| Formula | Space group | Theory | Average volume per atom [Å³ per atom] |
|---|---|---|---|
| BaLa2Se4 | Pnma | r2SCAN+rVV10 | 30.9 |
| Cu3InO6SnZn | P-6c2 | HSE06 | 12.9 |